Formula	Space group	Method	Result
polar orthorhombic hafnium dioxide	Pca2_1, orthorhombic	SevenNet-l3i5 (machine-learned potential)	unit-cell volume (Z = 4) 135.3 Å³
VRu2Ga	Fm-3m, cubic	r2SCAN	unit-cell volume 213.8 Å³; number of atoms in the cell 16
CdAt2	P4_2/nmc, tetragonal	LDA	unit-cell volume (Z = 2) 249.1 Å³
ordered Cs0.5Na0.5MgH3	Fm-3m, cubic	r2SCAN	unit-cell volume 535.6 Å³; number of atoms in the cell 40
scandium(III) iodate	R-3, rhombohedral	r2SCAN+rVV10	unit-cell volume (hexagonal axes) 1139 Å³; number of atoms in the cell 78
Sr2ZrSnO6	Fm-3m	PBEsol	unit-cell volume (Z = 4) 546.3 Å³; volume per atom 13.66 Å³
Mn2WAl	Fm-3m	r2SCAN	unit-cell volume 228.2 Å³; number of atoms in the cell 16; volume per atom 14.26 Å³
Mn2HfZr2S8	C2/m	PBEsol	unit-cell volume (26 atoms) 525.1 Å³
Ag2SnBiTe4	Cmmm, orthorhombic	PET-MAD-S 1.6 (machine-learned potential)	unit-cell volume (Z = 2) 468.2 Å³; volume per atom 29.26 Å³
MnFe2Co3Si6	C2/m, monoclinic	PBEsol	unit-cell volume 248.3 Å³; number of atoms in the cell 24
Ga3Al2N5	I-4m2	PBE	unit-cell volume (20 atoms) 226.2 Å³; volume per atom 11.31 Å³
ThHf2S6	P-31m	r2SCAN+rVV10	unit-cell volume (9 atoms) 223.9 Å³
ordered ZnS0.4Se0.2Te0.4	F222, orthorhombic	PBE	unit-cell volume (40 atoms) 975.0 Å³
Si39C41	I-4m2	r2SCAN	unit-cell volume 1666 Å³; number of atoms in the cell 160
HfZrO4	P-4m2	PET-OMat-S+D3(BJ) (machine-learned potential)	unit-cell volume (6 atoms) 66.99 Å³; volume per atom 11.16 Å³
zirconium(I) bromide	R-3m, rhombohedral	r2SCAN+rVV10	unit-cell volume (hexagonal axes, 12 atoms) 301.1 Å³
ZrAg2Zn3	P4/mmm	r2SCAN	unit-cell volume (6 atoms) 98.70 Å³
ordered K0.5Na2Li0.5Sb	R-3m, rhombohedral	PBEsol	unit-cell volume (hexagonal axes, 24 atoms) 707.8 Å³
Al2Te2Se	I41md	mBEEF	unit-cell volume (20 atoms) 703.8 Å³; volume per atom 35.19 Å³
rock-salt lanthanum monoantimonide	-	BLYP	unit-cell volume (Z = 4) 297.5 Å³; volume per atom 37.19 Å³
Fe2RuCl6	P-1, triclinic	r2SCAN+rVV10	unit-cell volume (9 atoms) 184.1 Å³; volume per atom 20.46 Å³
Ta3V2WC	Fd-3m, cubic	PBEsol	unit-cell volume (Z = 16) 1604 Å³; volume per atom 14.32 Å³
omega-phase titanium	-	GFN1-xTB (tight binding)	unit-cell volume (3 atoms) 54.55 Å³
Sr2NiIrO6	C2/m, monoclinic	PBE+U	unit-cell volume (20 atoms) 252.6 Å³